DFT results

Formula, Symmetry, Method, Result
CeCs2I6, Fm-3m, HSE06, computed minimum direct band gap 1.84 eV; computed band gap in the presence of spin-orbit coupling 1.52 eV; computed minimum vertical band gap in the presence of SOC 1.70 eV
TaAg2KSe4, Ama2, r²SCAN+rVV10, enthalpy of formation -0.73 eV/atom
FrFeS2O8, P-3, r²SCAN+U, distance to the convex hull 0.0 meV per atom; theoretical density 4.11 g cm⁻³; formation energy E_f calculated with spin–orbit coupling (SOC) -1.782 eV/atom
(0 1 0) Be2MgTe3 surface, Cmc2_1, r2SCAN, specific surface energy 0.35 J m-2
Mg2CoRuAs2, Ibam, r2SCAN, net magnetic moment μ 0.00 μ_B/atom
BeZn4S4Te, R3m, r2SCAN, lowest zone-center optical phonon frequency (negative if imaginary) 39.02 cm-1
Ir2Ni, I4/mmm, r2SCAN, Ni 3d electron count per atom (filled states) 8.8; occupied Ni 3d band center relative to the Fermi level -2.00 eV; Ir 5d electron count per atom (filled states) 7.9; occupied Ir 5d band center relative to the Fermi level -3.89 eV
Ni2BiSr5O10, I4/mmm, r²SCAN+U, O 2p electron count per atom (filled states) 5.1; occupied O 2p band center relative to the Fermi level -2.16 eV